Computed values

According to r2SCAN+rVV10, trigonal Pb₄I₃Br₅ in No. 156 has a volume of 37.7 Å³ per atom.